Simulation summary

Formula & Symmetry & Theory & Remark & Result \\
\hline
trigonal TiMgTeO6 & P-31c, trigonal & r²SCAN & - & net magnetic moment 0.00 μB per formula unit \\
cubic V2TiO7 & Pa-3, cubic & HSE & - & total spin moment 0.00 μB/formula unit \\
h-MnLuO3 & P6_3cm, hexagonal & RPBE & - & magnetic moment 1.33 μB/formula unit \\
Sr2MgAs2 & Cmc21 & r2SCAN+rVV10 & - & total spin moment 0.00 μB per formula unit \\
cubic PbTiNi4O8 & F-43m, cubic & GGA-PBEsol & not the ground state & magnetic moment 7.74 μB per formula unit \\
TlAgHfTe3 & P21/m & r²SCAN & - & total magnetic moment per formula unit 0.00 μB \\
orthorhombic ZnNiY2 & Amm2, orthorhombic & r²SCAN & - & magnetic moment 0.00 μB per formula unit \\
monoclinic Ni5Na6K2O10 & Cm, monoclinic & PBE+U & another spin order may be lower & total magnetic moment per formula unit 6.00 μB \\